- TmCo2B2C (space group No. 139): r2SCAN non-4f contribution to the total magnetic moment 0.00 μB per formula unit
- (100) AlV3O9 surface (space group No. 15), outermost layer a half-occupied layer of Al, subsurface O, from the bulk band edges: HSE06 CBM depth below vacuum 5.38 eV
- ZrOTe (space group No. 129): r2SCAN incompressibility 43 GPa
- Li2ZnSnO4 (space group No. 7): r2SCAN calculated VBM–CBM gap 2.55 eV